Calculated properties

Compound; Space group; Theory; Absorption of a small sphere in water (400 to 700 nm) [μm²/μm³]; Absorption of a small sphere in water (700 to 1350 nm) [μm²/μm³]
CrMnGaC; P63mc; r²SCAN; 13; 4.2
Rh2InSi; Pmmn; r²SCAN; 18; 6.1
tetragonal Sr2MgCu2; #127; r²SCAN; 35; 5.0
hexagonal La2PdP2; #194; r²SCAN; 12; 3.6
TiVSb; Pmmn; r²SCAN; 14; 4.2
tetragonal LaNi2Ge2; #139; r²SCAN; 18; 10
orthorhombic MgAuGa2; #63; r²SCAN; 9.6; 4.2
tetragonal BiSn4Te5; #87; r²SCAN+rVV10; 8.8; 2.2